Computed values

Within DFT-r2SCAN, CoRh (P-6m2) is found to have a bulk modulus of 243 GPa.

An In atom occupying a Zn lattice site (InZn) in orthorhombic ZnGaAlO₄ (Imma, No. 74) was studied in r2SCAN with HSE06 band edges (remark: further charges may be stable), where its unpaired electrons (charge +1) equals 0.00 and its unpaired electrons (charge 0) equals 1.

Within DFT-r2SCAN, tetragonal TaIr₅Ga₄ (P4/mmm, No. 123) is found to have an absorption of a small sphere in water (400 to 700 nm) of 14 μm²/μm³ and an absorption of a small sphere in water (700 to 1350 nm) of 6.0 μm²/μm³.

Within DFT-r2SCAN, orthorhombic NbMoNi₆ (010) (Pmm2, No. 25) (nonmagnetic calculation) is found to have a surface energy of 2.81 J/m².

HoB2 (P6/mmm) was studied in DFT-r2SCAN, where its plasma energy (a) equals 5.6 eV and its plasma energy (c) equals 5.1 eV.

orthorhombic FeSeS (Pmn2₁, No. 31) was studied in DFT-HSE06, where its computed band gap equals 1.86 eV.

Within r2SCAN+rVV10, trigonal Mg₂GeI₆ (P-31m, No. 162) (300 K) is found to have a lattice thermal conductivity of 1.6 W/(m K), an isotopically pure lattice thermal conductivity of 1.6 W/(m K), a lattice thermal conductivity in 100 nm grains of 1.2 W/(m K), a lattice thermal diffusivity of 1.4 mm²/s, an isochoric heat capacity of 1.16 MJ/(m³ K) and a heat capacity weighted anharmonic linewidth percent of frequency of 5.8.

Within DFT-r2SCAN, cubic tetracalcium trialuminate sulfate is found to have an electron effective mass of 0.49 electron masses.